First-principles data

Task: estimate the r2SCAN result for Pd$_4$YLaSi$_4$ (space group P4/mmm, no. 123).
Answer: real dielectric function ε$_1$(633 nm) -4.7 and imaginary part of the dielectric function at 633 nm 9.6

Task: estimate the r2SCAN result for Ca2NiRh3Ga4 (space group P-4m2).
Answer: imaginary part of the dielectric constant due to interband transitions at 0.5 eV 73, imaginary part of the dielectric constant due to interband transitions at 0.75 eV 77, imaginary part of the dielectric constant due to interband transitions at 1 eV 44, imaginary part of the dielectric constant due to interband transitions at 1.25 eV 34, imaginary part of the dielectric constant due to interband transitions at 1.5 eV 26 and imaginary part of the dielectric constant due to interband transitions at 2 eV 15

Q: What does r2SCAN give for BaLa4Mg5 (space group P4/mmm)?
A: The net magnetization is 0.0 μ_B/atom.

Task: estimate the r2SCAN result for PdCu2Zn3 (space group P4/mmm).
Answer: unscreened plasma frequency 8.03 eV, Fermi velocity v$_F$ (rms) 10.6 ×10⁵ m/s, ρλ 8.42 ×10⁻¹⁶ Ω m², lowest Drude plasma frequency 7.51 eV, largest principal plasma frequency 8.27 eV and product of bulk resistivity and mean free path (ρ$_{0λ}$) along the optimal axis 7.78 ×10⁻¹⁶ Ω m²

Task: estimate the r²SCAN+rVV10 result for Cs2TiP2 (space group Ibam).
Answer: E above hull 0.0 meV per atom, atomisation energy per atom 3.55 eV atom⁻¹ and crystallographic density D$_x$ 3.63 g/cm³

Q: What does r2SCAN give for HfFe7Co16Sn7P (space group F-43m)?
A: The crystallographic density D$_x$ is 9.32 g/cm³, the decomposition energy ΔE$_d$ (compound minus competing phases) is 104 meV per atom, the atomisation energy per atom is 4.50 eV atom⁻¹ and the electronic density of states at the Fermi level N(E$_F$) is 0.18 per eV per atom.

Q: What does PBEsol give for RuMo$_3$CN$_3$ (space group Pm, no. 6) (remark: without LO-TO splitting)?
A: The highest optical phonon frequency at Γ is 735 1/cm.

Q: What does PBEsol give for NiCoAs (space group P4/nmm, no. 129)?
A: The cell volume per atom is 12 A^3/atom.

Task: estimate the r²SCAN+U result for CoS$_2$O$_8$ (space group P1, no. 1).
Answer: shear modulus μ 16.8 GPa, Young's modulus 42.9 GPa, Poisson's ratio 0.27, crystallographic density D$_x$ 2.81 g/cm³, incompressibility K 30.6 GPa and universal elastic anisotropy (A$_U$) 1.1

Task: estimate the r2SCAN result for VIrAgO$_6$ (space group P$\bar{3}$1c, no. 163).
Answer: principal component of the electric field gradient at the oxygen site 5.65 ×10²¹ V/m², quadrupole asymmetry parameter for oxygen 0.69, magnitude of e²qQ/h at the O site 3.50 MHz and highest pure quadrupole resonance frequency of oxygen 0.973 MHz

Task: estimate the r2SCAN result for GeP$_2$ (space group Pa$\bar{3}$, no. 205).
Answer: cell volume per atom 18 A^3/atom

Q: What does r²SCAN+rVV10 give for the CaTi$_2$O$_4$(001) (Cmcm)/Ti$_5$Si$_4$(001) (P4$_1$2$_1$2) interface?
A: The ideal work of separation (W$_{sep}$) is 2.67 J/m2, the shortest interfacial contact distance is 1.88 Å and the contact potential difference V$_{CPD}$ is -1.18 eV.

Task: estimate the r2SCAN result for SnInNi$_3$Se$_2$ (space group R$\bar{3}$m, no. 166).
Answer: ⟨V$_{Bader}$⟩(Ni) 12.6 Å³, ⟨V$_{Bader}$⟩(In) 18.9 Å³, ⟨V$_{Bader}$⟩(Sn) 20.0 Å³ and ⟨V$_{Bader}$⟩(Se) 21.5 Å³

Task: estimate the r2SCAN result for ZnSe.
Answer: Zn rms displacement ⟨u²⟩^(1/2) per Cartesian component at 0 K 4.9 pm, Zn rms displacement ⟨u²⟩^(1/2) per Cartesian component at room temperature 11.7 pm, Se rms displacement ⟨u²⟩^(1/2) per Cartesian component at 0 K 4.2 pm and Se rms displacement ⟨u²⟩^(1/2) per Cartesian component at room temperature 10.2 pm

Task: estimate the r²SCAN+rVV10 result for C$_{12}$H$_{17}$NO$_4$S (space group P2$_1$, no. 4).
Answer: C44 8.3 GPa, C55 6.8 GPa, C66 1.9 GPa, C15 5.3 GPa, C25 1.4 GPa and C35 1.4 GPa

Task: estimate the r2SCAN result for Ba2AuGa3 (space group Fmmm).
Answer: L* 75, a* 6, yellowness (b*) 15 and C*$_{ab}$ 16